Computed values

At the PET-MAD-S 1.6 (machine-learned potential) level, face-centered cubic K shows a cell volume V of 306.8 Å³ and a number of atoms in the cell of 4. According to DFT (r2SCAN), trigonal GaSrAs (space group #156) has a cell volume V (Z = 1) of 78.10 Å³. At the MACE-MPA-0+D3(BJ) (machine-learned potential) level, La2TaNbO8 (space group Cm) shows a cell volume V of 331.4 Å³ and a number of atoms in the cell of 24. At the DFT (PBEsol) level, orthorhombic Mg₇Bi₁₆TlO₄₈ (space group #69) shows a cell volume V (288 atoms) of 3756 Å³. According to ωB97X, trigonal BiMgTlI₆ (space group #149) has a cell volume V (9 atoms) of 402.1 Å³ and a volume per atom of 44.68 Å³. At the MS1 level, tetragonal SnSrRb₂Te₄ (space group #121) shows a cell volume V (16 atoms) of 661.7 Å³. At the DFT (PBE) level, TiAl2 (space group Cmmm) shows a cell volume V of 191.6 Å³ and a number of atoms in the cell of 12. At the DFT (r2SCAN) level, monoclinic Nb₃N₅ (space group #12) shows a cell volume V of 415.4 Å³, a number of atoms in the cell of 32 and a volume per atom of 12.98 Å³.